DFT results

Ga2 In1 N3 [P3m1] | PBE | volume of the unit cell (6 atoms): 78.96 Å³ | volume per atom: 13.16 Å³
2H-SiC | r2SCAN | volume of the unit cell: 41.35 Å³ | number of formula units Z: 2
Cd1 O1 Pb1 S1 [P63mc] | r2SCAN | volume of the unit cell (8 atoms): 174.0 Å³ | volume per atom: 21.75 Å³
Ag2HfWO6 [R-3] | PBEsol | volume of the unit cell (hexagonal axes, Z = 3): 362.5 Å³ | volume per atom: 12.08 Å³
Cr5 O12 Rb4 [P1] | PBE+U | volume of the unit cell (Z = 1): 321.7 Å³
As1 Rb1 [P212121] | r2SCAN | volume of the unit cell: 559.8 Å³ | number of formula units Z: 8
Rb2Ni3S4 [Fmmm] | r2SCAN | volume of the unit cell (Z = 4): 804.2 Å³ | volume per atom: 22.34 Å³
Fe1 Ni4 Pd2 Pt1 [Pmmm] | PBEsol (remark: doubtful: it relaxed to a cell whose proportions differ from the given one's by over 8%) | volume of the unit cell (8 atoms): 98.08 Å³
monoclinic TcO2 | PBEsol | volume of the unit cell (12 atoms): 124.9 Å³ | volume per atom: 10.41 Å³
CdHgSe2 [I-42d] | r2SCAN | volume of the unit cell: 467.0 Å³ | number of formula units Z: 4
In2 S1 Te1 [Cm] | PBE+D3(BJ) | volume of the unit cell: 245.0 Å³ | number of formula units Z: 2
Mo1 Ni5 [Cmmm] | OFR2 | volume of the unit cell (Z = 2): 133.4 Å³
Ba4 Ga3 Rh1 [Pmm2] | r2SCAN | volume of the unit cell: 270.0 Å³ | number of atoms in the cell: 8
Y3Pd3InAl2 [Amm2] | r2SCAN+rVV10 | volume of the unit cell (18 atoms): 365.6 Å³
ordered CuGaSe0.5S0.5Te [C2] | HSE06 | volume of the unit cell (16 atoms): 383.4 Å³
B1 HfC | MACE-MPA-0 (a learned potential that was trained on PBE), at its own relaxed structure and not DFT's | volume of the unit cell: 100.6 Å³ | number of formula units Z: 4